Simulation summary

Calculations on NbW2 intermetallic (space group Fmmm) with r²SCAN yield a ħω_p of 7.09 eV, a root-mean-square Fermi velocity of 8.54 ×10⁵ m/s, a ρλ of 8.73 ×10⁻¹⁶ Ω m², a minimum plasma frequency of 6.76 eV, an ωp,max of 7.36 eV and a resistivity scaling figure of merit ρλ for the best axis of 8.07 ×10⁻¹⁶ Ω m².
Calculations on the platinum vanadium telluride PtVTe5 (space group Cmcm) with r²SCAN+rVV10 yield a net magnetization of 0.00 μB per atom.
With r²SCAN+U, we obtain for the barium niobium tungsten oxide Ba2NbWO6 (space group Fm-3m) an energy above the convex hull of 30 meV/atom and a D_calc of 7.74 g/cm³.
Calculations on Ba3Sc2S6 (space group I4/mmm) with r²SCAN yield a computed band-gap energy of 1.39 eV.
Calculations on Y2AgGa intermetallic (space group Fm-3m) with r²SCAN (remark: metallic, and in good metals electrons carry most of the heat) yield an electronic thermal conductivity from the Wiedemann–Franz law at room temperature of 17 W/m-K, a Pugh's ratio B/G of 2.02, a longitudinal sound velocity of 4.38 km s⁻¹, a shear sound velocity of 2.39 km s⁻¹, a mean sound velocity vm of 2.67 km s⁻¹, a Debye temperature (ΘD) of 277 K and a minimal lattice thermal conductivity (k_min) of 0.62 W/m-K.
With r²SCAN, we obtain for the sodium zinc oxide Na2Zn2O3 (space group P43212) an energy above the convex hull of 0.0 meV/atom, an atomisation energy per atom of 3.53 eV/atom and a D_calc of 4.21 g/cm³.
With r²SCAN, we obtain for PuPO (space group Cmcm) an enthalpy of formation of -2.33 eV/atom.
Calculations on Sn2VF6 (space group C2/c) with r²SCAN+U yield a pressure derivative of the band gap of 197 meV/GPa, a computed dE_g/d ln V of -3.21 eV, a computed derivative of the smallest direct gap with respect to ln V of -3.22 eV, a relative change in magnetic moment per unit volumetric strain, (dM/M)/(dV/V) of 0.01 and a modulus of hydrostatic compression of 16.3 GPa.
Calculations on NH4V(NH3)O(PO4) (space group P21) with r²SCAN+U+rVV10 yield an energy above the convex hull of 0.0 meV/atom and a D_calc of 2.40 g/cm³.
Calculations on N incorporated on the O sublattice (N_{O}) in SrSnTeO6 (space group P312) (in the growth that favours it most) with r²SCAN with HSE06 band edges yield a defect formation energy at the valence band maximum (q = +1) of 2.98 eV, a defect formation energy at the valence band maximum (q = 0) of 4.20 eV and a defect formation energy at the valence band maximum (q = -1) of 7.23 eV.
With HSE, we obtain for YGa (space group Cmcm) an electronic density of states near the Fermi level (within about 0.2 eV) of 0.624 states/eV per atom and a mean Fermi speed of 3.396 10⁵ m/s.
Calculations on the (111) surface of bismuth palladium oxide Bi3PdO7 (space group C2221) (terminated by O over Pd) with r²SCAN yield a work function of 4.94 eV.
With r²SCAN+D3(BJ), we obtain for VSSe (space group P63mc) an electronic density of states near the Fermi level (within about 0.2 eV) of 0.478 states/eV per atom, a spin polarization near EF of 82.60 % and a max. atomic spin moment ms of 1.178 Bohr magnetons.
With optB88-vdW, we obtain for a thin film exposing the (11-20) face of ordered Mg0.25Zn0.75Te (about 11 Å thick) a conduction band minimum below the vacuum level of 3.29 eV.
With r²SCAN shifted to the HSE06 gap, we obtain for the potassium sodium zinc oxide KNaZnO2 (space group C2/c) a long-wavelength limit of the optical refractive index n∞ of 1.72, an electronic contribution to the dielectric constant of 2.96, a refractive index n (λ = 589 nm) of 1.76, a long-wavelength Δn of 0.067, an optical birefringence at 589 nm of 0.070 and a constringence of 22.
Calculations on the cesium lead fluoride CsPb2F5 (space group I4/mmm) (-0.8% uniaxial strain along [100]) with r²SCAN yield a c-axis lattice parameter of 13.86 angstrom, a D_calc of 6.909 g/cm³, an average distance from each atom to its closest neighbor of 2.448 angstrom, a shortest Pb–X distance (X in the first shell) of 2.323 angstrom, a maximum first-shell Pb–neighbour separation r_max of 2.403 angstrom and a mean ε_trans of 0.226 %.
With r²SCAN+rVV10 with HSE06 band edges, we obtain for Fm-3m YH2(111) on P42/nmc ZrO2(101) (remark: this method failed a lab check: a barrier's change between two metals on one substrate) an electron Schottky barrier of 0.950 eV and a hole Schottky barrier of 4.74 eV.
Calculations on Ag2Ga8Al intermetallic (space group C2/m) with r²SCAN yield a V/N of 19.0 Å^3/atom.
With r²SCAN+rVV10 with HSE06 band edges, we obtain for a Sc vacancy defect (Vac_{Sc}) in rubidium terbium scandium telluride Rb2TbScTe4 (space group P2/m) (in the growth that favours it most) (remark: further charges may be stable) a defect formation energy at the valence band maximum (q = +3) of 2.46 eV, a defect formation energy at the valence band maximum (q = +2) of 2.03 eV, a defect formation energy at the valence band maximum (q = +1) of 1.86 eV, a defect formation energy at the valence band maximum (q = -1) of 3.16 eV, a defect formation energy at the valence band maximum (q = -2) of 3.50 eV and a defect formation energy at the valence band maximum (q = -3) of 4.46 eV.
Calculations on Cu2SiTe2Se (space group Cmc21) with HSE06 + SOC yield a Seebeck coefficient at zero doping and 600 K with 1/τ(E) ∝ DOS(E) of -357 uV/K and a Seebeck coefficient at zero doping and 900 K with 1/τ(E) ∝ DOS(E) of -219 uV/K.
Calculations on BaMgAg2 intermetallic (space group R-3m) with r²SCAN+rVV10+SOC yield an enthalpy of formation of -0.21 eV/atom.
Calculations on Ba3In3Ge2SbO14 (space group P321) with SevenNet-l3i5+D3(BJ) (machine-learned potential) yield an enthalpy of formation of -2.09 eV/atom.
Calculations on Sc4SbTe4 (space group C2/m) with r²SCAN+rVV10 yield a C46 of -6.5 GPa.
Calculations on the rubidium lead indium chloride RbPbInCl6 (space group P-31c) with HSE yield a computed direct gap Eg^dir of 4.86 eV, a computed band-gap energy (incl. SOC) of 4.64 eV and a computed direct band gap with SOC of 4.69 eV.